## Ca2PdPtH8 [C2/m]
r2SCAN results
mean electronic relative permittivity: 5.757
long-wavelength refractive index (mean over directions): 2.399

## K2HfF4BrCl [Cm], at 3 GPa
EV93 results
mean electronic relative permittivity: 2.523
long-wavelength refractive index (mean over directions): 1.589

## CsPbBr2Cl [Cmc21]
PBEsol results
mean electronic relative permittivity: 4.112
long-wavelength refractive index (mean over directions): 2.028

## Cd2Mg2SSe3 [Amm2]
r2SCAN results
mean electronic relative permittivity: 5.025
long-wavelength refractive index (mean over directions): 2.242

## ScSeH [P-6m2]
PBEsol results
remark: doubtful
mean electronic relative permittivity: 14.28
long-wavelength refractive index (mean over directions): 3.780

## ZnCd3Te3S [Cm]
r²SCAN+D3(BJ)-ATM results
remark: doubtful
mean electronic relative permittivity: 7.227
long-wavelength refractive index (mean over directions): 2.688

## Ga3AlP2As2 [R3m], +2% biaxial strain in the (11-20) plane
r2SCAN results
remark: doubtful
mean electronic relative permittivity: 9.884
long-wavelength refractive index (mean over directions): 3.144

## CsLi2Sb [Pmmn]
LDA results
remark: doubtful
mean electronic relative permittivity: 6.766
long-wavelength refractive index (mean over directions): 2.601

## BeZnS2 [Pmn21]
PBEsol results
mean electronic relative permittivity: 5.752
long-wavelength refractive index (mean over directions): 2.398

## Ga3BP4 [R3m], -2% uniaxial strain along [0001]
r2SCAN results
remark: doubtful
mean electronic relative permittivity: 9.561
long-wavelength refractive index (mean over directions): 3.092

## SrTiF6 [R-3]
r2SCAN results
mean electronic relative permittivity: 1.973
long-wavelength refractive index (mean over directions): 1.405
birefringence (extraordinary less ordinary index): 0.000

## K2HfH6 [P-62m]
LDA results
mean electronic relative permittivity: 3.872
long-wavelength refractive index (mean over directions): 1.968
birefringence (extraordinary less ordinary index): 0.177

## BaLa2ZnO5 [I4/mcm]
r²SCAN+D3(BJ)-ATM results
mean electronic relative permittivity: 4.460
long-wavelength refractive index (mean over directions): 2.112
birefringence (extraordinary less ordinary index): -0.029

## orthorhombic-I ZrO2
N12 results
mean electronic relative permittivity: 5.377
long-wavelength refractive index (mean over directions): 2.319
expt.: ZrO2 (phase not stated): electronic permittivity 4.8 (refractive index squared), refractive index 2.1 (at 633 nm)

## Rb3K3Hg3Te2Se [Imm2], at 1 GPa
PBEsol results
mean electronic relative permittivity: 6.951
long-wavelength refractive index (mean over directions): 2.636

## CsKAg2Te2 [P-3m1], on the lattice of CsKNa2Te2
r2SCAN results
remark: doubtful
mean electronic relative permittivity: 6.087
long-wavelength refractive index (mean over directions): 2.467